Calculated properties

When a P6$_3$/mmc V$_2$AlC(0001)/P6$_3$/mcm Ti$_5$Si$_3$(0001) junction is calculated with r2SCAN+rVV10, the interfacial work of separation is 5.04 J m⁻², the shortest interatomic distance across the interface is 2.48 Å and the ΔΦ (film relative to the substrate) is 0.598 eV.